DFT results

At the vdW-DF2 level, ZnAl2SeTe3 in P1 shows a unit-cell volume of 228.7 Å³, a number of formula units Z of 1 and a volume per atom of 32.67 Å³. At the DFT-PBEsol level, Li2PbPAs in P4mm shows a unit-cell volume (5 atoms) of 104.8 Å³.